Simulation summary

Q: What does LDA give for FeY6As2 (space group P-62m, #189)?
A: The unit cell volume is 203.9 Å³ and the number of formula units Z is 1.

Q: What does LDA give for HgTi3 (space group Pm-3m)?
A: The unit cell volume (Z = 1) is 65.78 Å³ and the volume per atom is 16.45 Å³.

Q: What does r2SCAN give for Sc3LuO6 (space group R3, #146)?
A: The unit cell volume (hexagonal axes) is 363.4 Å³ and the number of atoms in the cell is 30.

Task: estimate the HSE12s result for SnPd5 (space group C2/m, #12).
Answer: unit cell volume (12 atoms) 186.4 Å³